Crystal; Space group; Method; Remark; Result
KLaRu2O6; I-42m; PBEsol; doubtful; conventional cell volume (Z = 2) 237.0 Å³
CrOsO4; Cmmm; r2SCAN; -; "unit-cell volume (Z = 2) 123.0 Å³; volume per atom 10.25 Å³"
ordered Al0.75Ga0.25O; P1; vdW-DF2; -; cell volume (8 atoms) 125.8 Å³
IrSbSe; P21/c; r2SCAN; -; "volume of the conventional unit cell 250.6 Å³; number of atoms in the cell 12; volume per atom 20.88 Å³"
Pb2Ti3O8; C2/m; LDA; -; "volume of the unit cell 339.8 Å³; number of formula units Z 2; volume per atom 13.07 Å³"
Ag2VO4; I-42m; r²SCAN+rVV10; -; "unit-cell volume 199.1 Å³; number of formula units Z 2"
BaGa2H2; P-3m1; PET-MAD-S 1.6 (machine-learned potential); -; "conventional cell volume 87.54 Å³; number of formula units Z 1"
CsYbAlTe3; Cmcm; r²SCAN+rVV10; -; "volume of the conventional unit cell 878.9 Å³; number of formula units Z 4"
RbKNb2O6; P4mm; r2SCAN; -; "unit cell volume 133.7 Å³; number of atoms in the cell 10; volume per atom 13.37 Å³"
RbK3Hg4Sb4Te10Se2; Pm; r2SCAN; -; "cell volume V 912.0 Å³; number of formula units Z 1; volume per atom 38.00 Å³"
Ti8Ge16O47Se; P1; HSE06; -; "volume of the conventional unit cell (Z = 1) 941.0 Å³; volume per atom 13.07 Å³"
YSc2Al6; P6/mmm; LDA; -; "conventional cell volume 165.0 Å³; number of formula units Z 1"